1. cubic Ga8As7N (space group F-43m), inner-shell 3d electrons of As atoms, reference: arsenic, in space group 166: r2SCAN meta-GGA binding energy below the Fermi energy 40.48 eV, core-electron binding energy shift (ΔCEBE) -1.22 eV, initial-state shift -1.58 eV, final-state contribution to the core-level shift 0.36 eV
2. hexagonal Ni3In (space group P63/mmc), inner-shell 2p electrons of Ni atoms, reference: NiAl, in space group 221: r2SCAN meta-GGA binding energy below the Fermi energy 851.93 eV, core-electron binding energy shift (ΔCEBE) -0.87 eV, initial-state shift -0.47 eV, final-state contribution to the core-level shift -0.40 eV
3. monoclinic trivanadium tetrasulfide (space group C2/m), inner-shell 2p electrons of V atoms, reference: vanadium, in space group 229: r2SCAN meta-GGA binding energy below the Fermi energy 512.35 eV, core-electron binding energy shift (ΔCEBE) 0.25 eV, initial-state shift 0.34 eV, final-state contribution to the core-level shift -0.09 eV
4. hexagonal Sc5Si3 (space group P63/mcm), inner-shell 2p electrons of Si atoms, reference: silicon, in space group 227: r2SCAN meta-GGA binding energy below the Fermi energy 97.85 eV, core-electron binding energy shift (ΔCEBE) -0.94 eV, initial-state shift -0.56 eV, final-state contribution to the core-level shift -0.38 eV